Simulation summary

When Ba3ThSe7 [Imm2, #44] is calculated with r²SCAN+rVV10, the unit cell volume is 693.2 Å³ and the number of formula units Z is 2.

When CoGaAl [F-43m, #216] is calculated with r²SCAN, the unit cell volume (12 atoms) is 177.3 Å³.

We ran PET-OMAD-S (machine-learned potential) on RbBaP [F-43m, #216] and found that its unit cell volume is 457.1 Å³, its number of atoms in the cell is 12 and its volume per atom is 38.09 Å³.

We ran GFN1-xTB (tight binding) on InGaN2 [Pmn21] and found that its unit cell volume is 119.2 Å³, its number of atoms in the cell is 8 and its volume per atom is 14.90 Å³.

We ran HSE on Ti2Rh6B [Fm-3m, #225] and found that its unit cell volume is 473.8 Å³ and its number of atoms in the cell is 36.

We ran r²SCAN on PdSe [P42/m, #84] and found that its unit cell volume is 320.8 Å³ and its number of formula units Z is 8.

We ran PET-OMAD-S (machine-learned potential) on NaSbS3 [R3c] and found that its unit cell volume (hexagonal axes, 30 atoms) is 674.1 Å³.

We ran r²SCAN on Na2Se [P63/mmc, #194] and found that its unit cell volume is 135.8 Å³ and its number of formula units Z is 2.